Calculated properties

ZrI2 (zirconium diiodide) [P2_1/m]
functional: r²SCAN+rVV10
layer electron affinity: 3.80 eV
layer thickness between outermost nuclei: 4.40 Å
layer strain when freed: 0.0 %
layer spacing in the crystal: 7.50 Å
shortest contact between layers: 4.11 Å

C2H8Li2N10O3 [P-1]
functional: r²SCAN+rVV10
layer electron affinity: 0.65 eV
layer thickness between outermost nuclei: 6.89 Å
layer spacing in the crystal: 5.94 Å
shortest contact between layers: 1.80 Å